- Ni5Ge (C2/m): PBEsol+DMFT largest lasting moment of a d shell in the paramagnet 0.225 μB, largest instantaneous moment of a d shell 1.025 μB, mass enhancement of the quasiparticles 1.793
- NiWP2 (P6_3/mmc): PBEsol+DMFT largest lasting moment of a d shell in the paramagnet 0.028 μB, largest instantaneous moment of a d shell 0.997 μB, mass enhancement of the quasiparticles 1.084
- ZrCr3Al2C2 (P3m1): PBEsol+DMFT largest lasting moment of a d shell in the paramagnet 0.538 μB, largest instantaneous moment of a d shell 1.993 μB, mass enhancement of the quasiparticles 1.395
- Rh3In (Pm-3m), lattice parameters set to Pt3In values: PBEsol+DMFT largest lasting moment of a d shell in the paramagnet 0.143 μB, largest instantaneous moment of a d shell 1.263 μB, mass enhancement of the quasiparticles 1.257
- ZrV2S5Se (Cm): PBEsol+DMFT largest lasting moment of a d shell in the paramagnet 0.709 μB, largest instantaneous moment of a d shell 1.890 μB, mass enhancement of the quasiparticles 1.591
- Ti3Cu (Immm): PBEsol+DMFT largest lasting moment of a d shell in the paramagnet 0.336 μB, largest instantaneous moment of a d shell 1.702 μB, mass enhancement of the quasiparticles 1.326
- RbPdO6Br (P312), lattice parameters set to CsPdO6Br values: PBEsol+DMFT largest lasting moment of a d shell in the paramagnet 0.007 μB, largest instantaneous moment of a d shell 1.123 μB
- PbRhO3 (P6_3/mmc): PBEsol+DMFT largest lasting moment of a d shell in the paramagnet 0.208 μB, largest instantaneous moment of a d shell 1.360 μB, mass enhancement of the quasiparticles 1.173
- Ti4CrN5 (R-3m): PBEsol+DMFT largest lasting moment of a d shell in the paramagnet 1.784 μB, largest instantaneous moment of a d shell 2.363 μB
- TiMnSb (Pnma), (010) surface, 3.8 Å film: PBEsol+DMFT largest lasting moment of a d shell in the paramagnet 3.582 μB, largest instantaneous moment of a d shell 3.712 μB
- YCr2AlO6 (R3), R3 configuration, 50% heteroatomic pairs: PBEsol+DMFT (remark: not the ground state) largest lasting moment of a d shell in the paramagnet 2.948 μB, largest instantaneous moment of a d shell 3.084 μB
- CoAl6Si2 (P-62m), germanium substitutional on silicon, dopant: Ge, 25%: PBEsol+DMFT largest lasting moment of a d shell in the paramagnet 0.043 μB, largest instantaneous moment of a d shell 1.294 μB